Computed values

crystal & space group & theory & remark & result \\
\hline
Cu$_5$ScS$_4$ & Immm & r2SCAN shifted to the HSE06 gap & - & computed absorption onset energy minus bandgap 0.18 eV; photon energy hν at the 10 per micron onset of direct absorption 2.42 eV; direct optical absorption coefficient α at λ = 589 nm 5.8 per μm; ideal solar conversion efficiency of a 0.5 micron thick PV cell without phonon-assisted absorption 28.3 % \\
CoGa$_2$Se$_4$ & I$\bar{4}$ & r2SCAN shifted to the HSE06 gap & - & computed absorption onset energy minus bandgap 0.12 eV; photon energy hν at the 10 per micron onset of direct absorption 2.92 eV; direct optical absorption coefficient α at λ = 589 nm 0.00 per μm; ideal solar conversion efficiency of a 0.5 micron thick PV cell without phonon-assisted absorption 7.2 % \\
Rb$_3$NaCu$_2$P$_2$ & Pm & r2SCAN+rVV10 shifted to the HSE06 gap & - & computed absorption onset energy minus bandgap 0.19 eV; photon energy hν at the 10 per micron onset of direct absorption 2.23 eV; ideal solar conversion efficiency of a 0.5 micron thick PV cell without phonon-assisted absorption 23.4 % \\
CeFeBr$_6$ & P$\bar{3}$1m & r2SCAN+U+rVV10 shifted to the HSE06 gap & - & computed absorption onset energy minus bandgap 0.09 eV; photon energy hν at the 10 per micron onset of direct absorption 2.40 eV; direct optical absorption coefficient α at λ = 589 nm 1.8 per μm; ideal solar conversion efficiency of a 0.5 micron thick PV cell without phonon-assisted absorption 19.1 % \\
Ba$_2$LuCu$_3$O$_6$ & P4/mmm & r2SCAN shifted to the HSE06 gap & - & computed absorption onset energy minus bandgap 0.69 eV; photon energy hν at the 10 per micron onset of direct absorption 3.71 eV; direct optical absorption coefficient α at λ = 589 nm 0.00 per μm; ideal solar conversion efficiency of a 0.5 micron thick PV cell without phonon-assisted absorption 2.1 % \\
BaLaAgSe3 & Cmcm & r2SCAN+rVV10 shifted to the HSE06 gap & - & computed absorption onset energy minus bandgap 0.54 eV; photon energy hν at the 10 per micron onset of direct absorption 3.48 eV; direct optical absorption coefficient α at λ = 589 nm 0.00 per μm; ideal solar conversion efficiency of a 0.5 micron thick PV cell without phonon-assisted absorption 6.6 % \\
HgHfS$_2$ & R3m & r2SCAN+rVV10 shifted to the HSE06 gap & - & computed absorption onset energy minus bandgap 0.35 eV; photon energy hν at the 10 per micron onset of direct absorption 2.29 eV; direct optical absorption coefficient α at λ = 589 nm 7.0 per μm; ideal solar conversion efficiency of a 0.5 micron thick PV cell without phonon-assisted absorption 8.3 % \\
Sr$_3$GeBr$_2$ & Immm & r2SCAN+rVV10 shifted to the HSE06 gap & - & computed absorption onset energy minus bandgap 0.03 eV; photon energy hν at the 10 per micron onset of direct absorption 1.36 eV; direct optical absorption coefficient α at λ = 589 nm 26 per μm; ideal solar conversion efficiency of a 0.5 micron thick PV cell without phonon-assisted absorption 12.8 % \\
CsAu$_2$AsS$_4$ & I222 & r2SCAN+rVV10 shifted to the HSE06 gap & - & computed absorption onset energy minus bandgap 0.44 eV; photon energy hν at the 10 per micron onset of direct absorption 2.97 eV; direct optical absorption coefficient α at λ = 589 nm 0.00 per μm; ideal solar conversion efficiency of a 0.5 micron thick PV cell without phonon-assisted absorption 10.4 % \\
Ba3Sc2Bi4 & C2/m & r2SCAN shifted to the HSE06 gap+SOC & - & computed absorption onset energy minus bandgap 0.36 eV; photon energy hν at the 10 per micron onset of direct absorption 1.13 eV; direct optical absorption coefficient α at λ = 589 nm 26 per μm; ideal solar conversion efficiency of a 0.5 micron thick PV cell without phonon-assisted absorption 9.5 % \\
Tl$_3$IBr$_2$ & P$\bar{3}$m1 & r2SCAN+rVV10 shifted to the HSE06 gap & - & computed absorption onset energy minus bandgap 0.06 eV; photon energy hν at the 10 per micron onset of direct absorption 3.58 eV; direct optical absorption coefficient α at λ = 589 nm 0.00 per μm; ideal solar conversion efficiency of a 0.5 micron thick PV cell without phonon-assisted absorption 8.4 % \\
KAgNpS3 & Cmcm & r2SCAN shifted to the HSE06 gap & - & computed absorption onset energy minus bandgap 0.07 eV; photon energy hν at the 10 per micron onset of direct absorption 2.32 eV; direct optical absorption coefficient α at λ = 589 nm 2.2 per μm; ideal solar conversion efficiency of a 0.5 micron thick PV cell without phonon-assisted absorption 20.8 % \\
RbLaCdTe$_3$ & Cmcm & r2SCAN+rVV10 shifted to the HSE06 gap & - & computed absorption onset energy minus bandgap 0.19 eV; photon energy hν at the 10 per micron onset of direct absorption 2.95 eV; direct optical absorption coefficient α at λ = 589 nm 0.00 per μm; ideal solar conversion efficiency of a 0.5 micron thick PV cell without phonon-assisted absorption 10.8 % \\
Sr$_2$LaIrO$_6$ & C2/m & r2SCAN shifted to the HSE06 gap & - & computed absorption onset energy minus bandgap 0.17 eV; photon energy hν at the 10 per micron onset of direct absorption 2.44 eV; direct optical absorption coefficient α at λ = 589 nm 3.1 per μm; ideal solar conversion efficiency of a 0.5 micron thick PV cell without phonon-assisted absorption 23.5 % \\
BiSe$_2$ & C2/m & r2SCAN+rVV10 shifted to the HSE06 gap & - & computed absorption onset energy minus bandgap 0.25 eV; photon energy hν at the 10 per micron onset of direct absorption 1.73 eV; direct optical absorption coefficient α at λ = 589 nm 17 per μm; ideal solar conversion efficiency of a 0.5 micron thick PV cell without phonon-assisted absorption 21.6 % \\
Cu$_{10}$Zn$_2$Sb$_4$S$_{13}$ & I$\bar{4}$2m & r2SCAN shifted to the HSE06 gap & - & computed absorption onset energy minus bandgap 0.17 eV; photon energy hν at the 10 per micron onset of direct absorption 2.01 eV; direct optical absorption coefficient α at λ = 589 nm 12 per μm; ideal solar conversion efficiency of a 0.5 micron thick PV cell without phonon-assisted absorption 25.1 % \\
SnV$_3$O$_9$ & Cc & r2SCAN+U shifted to the HSE06 gap & - & computed absorption onset energy minus bandgap 0.10 eV; photon energy hν at the 10 per micron onset of direct absorption 2.09 eV; direct optical absorption coefficient α at λ = 589 nm 11 per μm; ideal solar conversion efficiency of a 0.5 micron thick PV cell without phonon-assisted absorption 23.4 % \\
C$_4$H$_6$PtS$_6$ & P2$_1$/c & r2SCAN+rVV10 shifted to the HSE06 gap & - & computed absorption onset energy minus bandgap 0.05 eV; photon energy hν at the 10 per micron onset of direct absorption 2.86 eV; direct optical absorption coefficient α at λ = 589 nm 8.4 per μm; ideal solar conversion efficiency of a 0.5 micron thick PV cell without phonon-assisted absorption 23.1 % \\
SrGa$_2$P$_2$ & P6$_3$/mmc & r2SCAN shifted to the HSE06 gap & - & computed absorption onset energy minus bandgap 0.79 eV; photon energy hν at the 10 per micron onset of direct absorption 2.56 eV; direct optical absorption coefficient α at λ = 589 nm 3.2 per μm; ideal solar conversion efficiency of a 0.5 micron thick PV cell without phonon-assisted absorption 10.7 % \\
TlInO$_2$ & R$\bar{3}$m & r2SCAN shifted to the HSE06 gap & - & computed absorption onset energy minus bandgap 0.72 eV; photon energy hν at the 10 per micron onset of direct absorption 2.83 eV; direct optical absorption coefficient α at λ = 589 nm 1.2 per μm; ideal solar conversion efficiency of a 0.5 micron thick PV cell without phonon-assisted absorption 11.7 % \\
Li$_4$HoSc$_3$Se$_8$ & R$\bar{3}$m & r2SCAN shifted to the HSE06 gap & 4f levels left out & computed absorption onset energy minus bandgap 0.85 eV; photon energy hν at the 10 per micron onset of direct absorption 3.08 eV; direct optical absorption coefficient α at λ = 589 nm 0.0094 per μm; ideal solar conversion efficiency of a 0.5 micron thick PV cell without phonon-assisted absorption 5.6 % \\
NaTiSnCl$_6$ & C2/c & r2SCAN+U+rVV10 shifted to the HSE06 gap & - & computed absorption onset energy minus bandgap 0.10 eV; photon energy hν at the 10 per micron onset of direct absorption 3.48 eV; direct optical absorption coefficient α at λ = 589 nm 0.00 per μm; ideal solar conversion efficiency of a 0.5 micron thick PV cell without phonon-assisted absorption 6.3 % \\
V$_7$Sb$_3$O$_{24}$ & P1 & r2SCAN+U shifted to the HSE06 gap & - & computed absorption onset energy minus bandgap 0.06 eV; photon energy hν at the 10 per micron onset of direct absorption 3.25 eV; direct optical absorption coefficient α at λ = 589 nm 0.00 per μm; ideal solar conversion efficiency of a 0.5 micron thick PV cell without phonon-assisted absorption 12.3 % \\
NaAgInF$_6$ & P4$_2$nm & r2SCAN shifted to the HSE06 gap & - & computed absorption onset energy minus bandgap 0.01 eV; photon energy hν at the 10 per micron onset of direct absorption 3.22 eV; direct optical absorption coefficient α at λ = 589 nm 0.00 per μm; ideal solar conversion efficiency of a 0.5 micron thick PV cell without phonon-assisted absorption 6.1 % \\